Formula & Symmetry & System & Functional & Theoretical energy gap [eV] & observed \\
\hline
Pb$_2$H$_7$NS & Cc, no. 9 & - & DFT (LDA) & 1.35 & - \\
TaRuCo & P6$_3$/mmc, no. 194 & -3% uniaxial strain along [0001] & MS2 & 0.00 & - \\
monoclinic wolframite-type CuWO4 & P2/c & - & DFT-HSE06 & 3.37 & CuWO4 (phase not stated): band gap 2.3 eV (approximate, n-type) \\
1T-titanium disulphide & P-3m1, no. 164 & - & HISS & 0.96 & optical gap 0.7 eV (C6, 298 K, Ti1+xS2, x near 0) \\